Computed values

formula  space group  method  result
Pt2Sn2SeS  P21  r2SCAN  ρ_calc 10.09 g/cm³; signed distance to the hull of all other phases (positive above) 9 meV/atom; cohesive energy (E_coh) 4.54 eV/atom
CeRhIn₅  P4/mmm, tetragonal  PBE+D3  formation energy per atom -0.44 eV/atom